Calculated properties

OsRuNa2O6 (space group P21/c, No. 14) | DFT-r2SCAN | Ru-site μ_spin magnitude (incl. SOC) 1.15 μB | Os-site μ_spin magnitude (incl. SOC) 0.90 μB | net spin moment μ_S from a spin-orbit calculation 0.13 μB per formula unit
NpInCl5 (space group C2/c, No. 15) | r2SCAN+rVV10 | Np-site μ_spin magnitude (incl. SOC) 2.69 μB
Pt2CuAg2O6 (space group C2/m, No. 12) | DFT-r2SCAN | Cu-site μ_spin magnitude (incl. SOC) 0.67 μB
MnTi6Te2 (space group P-62m, No. 189) | DFT-r2SCAN | Mn-site μ_spin magnitude (incl. SOC) 2.32 μB | net spin moment μ_S from a spin-orbit calculation 3.07 μB per formula unit
CeIr2Si2 (space group P4/nmm) | DFT-r2SCAN | Ce-site μ_spin magnitude (incl. SOC) 0.59 μB
SnCrInF6 (space group P3m1, No. 156) | r2SCAN+U+rVV10 | Cr-site μ_spin magnitude (incl. SOC) 2.39 μB | net spin moment μ_S from a spin-orbit calculation 3.00 μB per formula unit
MnRuIr2 (space group P4/mmm) | DFT-r2SCAN | Mn-site μ_spin magnitude (incl. SOC) 3.28 μB | Ru-site μ_spin magnitude (incl. SOC) 0.66 μB
K2PaSe3 (space group C2/m) | r2SCAN+rVV10 | Pa-site μ_spin magnitude (incl. SOC) 0.90 μB
TlMgCe (space group P-62m, No. 189) | DFT-r2SCAN | Ce-site μ_spin magnitude (incl. SOC) 1.08 μB
Tl2CuMn2Se6 (space group C2/m) | DFT-r2SCAN | Cu-site μ_spin magnitude (incl. SOC) 0.36 μB | Mn-site μ_spin magnitude (incl. SOC) 3.50 μB | Se-site μ_spin magnitude (incl. SOC) 0.20 μB | net spin moment μ_S from a spin-orbit calculation 5.28 μB per formula unit
PuS2Br2 (space group C2/m, No. 12) | r2SCAN+rVV10 | Pu-site μ_spin magnitude (incl. SOC) 3.94 μB
NaAuNpSe3 (space group Cmcm) | r2SCAN+rVV10 | Np-site μ_spin magnitude (incl. SOC) 2.95 μB | net spin moment μ_S from a spin-orbit calculation 2.88 μB per formula unit
IrCuCa2O6 (space group P-1, No. 2) | r2SCAN+U | Cu-site μ_spin magnitude (incl. SOC) 0.65 μB | Ir-site μ_spin magnitude (incl. SOC) 1.01 μB
AgCeSb2 (space group P4/nmm, No. 129) | r2SCAN+rVV10 | Ce-site μ_spin magnitude (incl. SOC) 0.88 μB
Pt3Rh2 (space group I4/mmm, No. 139) | DFT-r2SCAN | Rh-site μ_spin magnitude (incl. SOC) 0.52 μB
HfTiCo2Cu2Al2 (space group P-4m2) | DFT-r2SCAN | Co-site μ_spin magnitude (incl. SOC) 1.35 μB